DFT (r2SCAN) predicts that NaAgF4 (I4/mcm) has a mean voltage with Li down to 1.5 V of 4.53 V, a capacity for Li down to 1.5 V of 389 mAh/g and a change of volume with Li down to 1.5 V of 13 %.